Within r2SCAN, harmonic, U$_{3}$Si [I4/mmm, No. 139] (element: U) is found to have a 1D u$_{rms}$(U) at 298 K (r2SCAN) of 0.069 Å.